{"compound": "Nb₂Sb₄Si₄TaW", "space_group": "I4mm", "method": "HSE06", "volume of the conventional unit cell (24 atoms) [Å³]": 425.9}
{"compound": "H₂O₆TeZr", "space_group": "R-3", "method": "r2SCAN", "volume of the unit cell (hexagonal axes) [Å³]": 274.9, "number of formula units Z": 3}
{"compound": "Au₄Ga₇Y₃", "space_group": "Immm", "method": "r2SCAN", "cell volume V (28 atoms) [Å³]": 529.8}
{"compound": "AuPt₉Sn₂", "space_group": "P4/mmm", "method": "PBEsol", "unit-cell volume [Å³]": 190.5, "number of formula units Z": 1}
{"compound": "Li₃NbS₃Se", "space_group": "R3m", "method": "HSE06", "cell volume V (hexagonal axes) [Å³]": 690.1, "number of formula units Z": 3}
{"compound": "PRhSe", "space_group": "P2₁3", "method": "HSEsol+SOC", "unit cell volume (12 atoms) [Å³]": 189.7, "volume per atom [Å³]": 15.81}
{"compound": "O₂Se", "space_group": "P4₁2₁2", "method": "r2SCAN", "cell volume V (12 atoms) [Å³]": 172.5, "volume per atom [Å³]": 14.38}
{"compound": "Au₂La₃Sn₄", "space_group": "C2/m", "method": "PET-OMAD-S (machine-learned potential)", "unit-cell volume (18 atoms) [Å³]": 484.6}
{"compound": "Cu8Zn16GaAl7S32", "space_group": "I-42m", "method": "B3LYP", "unit cell volume [Å³]": 2574, "number of formula units Z": 2}
{"compound": "AlBi₃Ga₃P", "space_group": "Pmm2", "method": "r2SCAN", "unit cell volume [Å³]": 229.8, "number of atoms in the cell": 8}
{"compound": "CdSn5S6", "space_group": "Cmm2", "method": "LDA", "unit cell volume (24 atoms) [Å³]": 556.6}
{"compound": "Ag₅CuMg₂", "space_group": "Pbam", "method": "r2SCAN", "unit cell volume [Å³]": 267.5, "number of atoms in the cell": 16, "volume per atom [Å³]": 16.72}